DFT results

crystal & space group & method & result \\
\hline
AgNa2PaSe4 & P2/m, No. 10 & r²SCAN+SOC & magnitude of the valence-band spin splitting 0.00 meV; valence-band spin-splitting coefficient α 0.00 eV Å; SOC-induced conduction-band spin splitting 0.00 meV; conduction band spin splitting parameter α_c 0.00 eV Å \\
BiGaO6Te & P312, No. 149 & r²SCAN+SOC & magnitude of the valence-band spin splitting 2 meV; SOC-induced conduction-band spin splitting 830 meV \\
Cs6PbS4 & P6_3mc, No. 186 & r²SCAN+SOC & magnitude of the valence-band spin splitting 0.00 meV; SOC-induced conduction-band spin splitting 4 meV \\
GeRhSe & P2_1, No. 4 & r²SCAN+SOC & magnitude of the valence-band spin splitting 26 meV; SOC-induced conduction-band spin splitting 7 meV; conduction band spin splitting parameter α_c 0.24 eV Å \\
FSe & P1, No. 1 & r²SCAN+SOC & magnitude of the valence-band spin splitting 160 meV; SOC-induced conduction-band spin splitting 13 meV; conduction band spin splitting parameter α_c 0.21 eV Å \\
Cs4KReO6 & C2/m & r²SCAN+SOC & magnitude of the valence-band spin splitting 0.00 meV; valence-band spin-splitting coefficient α 0.00 eV Å; SOC-induced conduction-band spin splitting 0.00 meV; conduction band spin splitting parameter α_c 0.00 eV Å \\
Zn(HSO4)2 (zinc hydrogen sulfate) & P2_1/c, No. 14 & r²SCAN+SOC & magnitude of the valence-band spin splitting 0.00 meV; valence-band spin-splitting coefficient α 0.00 eV Å; SOC-induced conduction-band spin splitting 0.00 meV; conduction band spin splitting parameter α_c 0.00 eV Å \\
K2ReH9 & P-62m & r²SCAN+SOC & magnitude of the valence-band spin splitting 0.00 meV; SOC-induced conduction-band spin splitting 3 meV \\
Ge2O8ThZr & I-4m2, No. 119 & r²SCAN+SOC & magnitude of the valence-band spin splitting 0.00 meV; SOC-induced conduction-band spin splitting 0.00 meV \\